First-principles data

CuFeO(PO4) in C2/c by DFT (PBEsol) => ΔH_f -1.51 eV per atom
CoTiVS4 in P-1 by r2SCAN meta-GGA => ΔH_f -1.20 eV per atom
InBPSb in P3m1 by PET-MAD-S 1.6 (machine-learned potential) => ΔH_f 0.03 eV per atom
LiMgPdSb in F-43m by r2SCAN meta-GGA => ΔH_f -0.61 eV per atom
ZrTaB₂ in P4/mmm by MACE-MPA-0 (machine-learned potential) => ΔH_f -0.52 eV per atom
Cs₂SnI₂Br₄ in P4₂/mnm by r²SCAN+rVV10 => ΔH_f -1.32 eV per atom
Cu₃TaTe₄ in P-43m by DFT (PBE) => ΔH_f -0.26 eV per atom
Zr₃Ga in P6₃/mmc by r2SCAN meta-GGA => ΔH_f -0.33 eV per atom
Ba2LaNbO6 in R-3 by r2SCAN meta-GGA => ΔH_f -3.31 eV per atom
ScInAlN₃ in P3m1 by r2SCAN meta-GGA (remark: doubtful: it includes the strain energy of another functional's geometry) => ΔH_f -1.06 eV per atom
CsRbHfF₆ in F-43m by r2SCAN meta-GGA => ΔH_f -3.66 eV per atom
Li₃NbS₄ in Pm-3m by r2SCAN meta-GGA => ΔH_f -1.09 eV per atom
ordered Hg₀.₂₅Cd₀.₇₅Te in I-42m by r2SCAN meta-GGA => ΔH_f -0.34 eV per atom
Bi₄Re₂O₁₃ in P-1 by r²SCAN+rVV10 => ΔH_f -1.58 eV per atom
TlAuS2 in C2/c by r2SCAN meta-GGA => ΔH_f -0.20 eV per atom
orthorhombic BaZn₂As₂ by r²SCAN+D3 => ΔH_f -0.84 eV per atom
K4CrS4 in P-421c by DFT (PBE) => ΔH_f -1.02 eV per atom
CoAgAl₃ in P3m1 by DFT (PBE) => ΔH_f -0.28 eV per atom
Na₂PtH₆ in Fm-3m by r2SCAN meta-GGA => ΔH_f -0.44 eV per atom
TiTaC in P3m1 by r²SCAN+SOC => ΔH_f -0.73 eV per atom
α-NiS in P6₃/mmc by DFT (PBEsol) => ΔH_f -0.39 eV per atom; vs measured: formation enthalpy = -92.8 kJ/mol (NiAs type, 298 K)
KLiMnS₂ in I-4m2 by r2SCAN meta-GGA => ΔH_f -1.39 eV per atom
Li₂NiH₅ in P4/mmm by DFT (PBEsol) => ΔH_f -0.29 eV per atom
BaCaSi in Pnma by r²SCAN+rVV10 => ΔH_f -0.55 eV per atom
YSb in P6₃/mmc by r²SCAN+rVV10 => ΔH_f -1.20 eV per atom; vs measured: YSb (NaCl type, Fm-3m): formation enthalpy = -53 kcal/mol
NaLiRa₂F₆ in P4/mmm by r²SCAN+rVV10 => ΔH_f -3.71 eV per atom
Sr₂AgO₂Cl in R-3m by r2SCAN meta-GGA => ΔH_f -2.29 eV per atom
ScAg₂In in Fm-3m by r²SCAN+rVV10 => ΔH_f -0.35 eV per atom
CsPbF3 in R3m by r²SCAN+rVV10 => ΔH_f -2.52 eV per atom
CsK₂MoF₆ in F-43m by r²SCAN+U => ΔH_f -2.99 eV per atom
Li₂BeCl₄ in I-42m by r²SCANh => ΔH_f -1.91 eV per atom; vs measured: Li2BeCl4 (phase not stated): formation enthalpy = -1320 kJ/mol (298 K)
ordered Hf₀.₈Zr₀.₂O₂ in R-3m by r2SCAN meta-GGA => ΔH_f -3.71 eV per atom